Computed values

When tetragonal Ba5Ge3 (space group No. 130) is calculated with r2SCAN, the unit-cell volume is 1223 Å³ and the number of atoms in the cell is 32.

We ran r2SCAN+SOC on tetragonal Ag2CdSnS4 (space group No. 121) and found that its unit-cell volume (16 atoms) is 392.9 Å³ and its volume per atom is 24.55 Å³.

We ran PBEsol on orthorhombic Mo6W5Ru (space group No. 71) and found that its unit-cell volume is 368.8 Å³ and its number of formula units Z is 2.

When Bi2O3 (space group P-3m1) is calculated with SevenNet-0 (machine-learned potential), the unit-cell volume (Z = 1) is 78.43 Å³.

When trigonal Ce2HfO6 (space group No. 164) is calculated with r2SCAN, the unit-cell volume is 112.0 Å³ and the number of formula units Z is 1.

We ran rMS-RPBEl on hexagonal BaGe2 (space group No. 191) and found that its unit-cell volume (Z = 1) is 86.48 Å³ and its volume per atom is 28.83 Å³.

When monoclinic Li2Ce2Cu8Al7 (space group No. 12) is calculated with PBE, the unit-cell volume (Z = 2) is 593.9 Å³.

When AgAu (space group P4/mmm) is calculated with PBE, the unit-cell volume (Z = 1) is 35.54 Å³ and the volume per atom is 17.77 Å³.